Simulation summary

Q: What does r2SCAN+rVV10 with HSE06 band edges give for Sb2Te3(0001) grown on SrO2(001)?
A: The hole barrier from Sb2Te3 into SrO2 is 1.55 eV and the electron barrier from SrO2 into Sb2Te3 is -2.94 eV.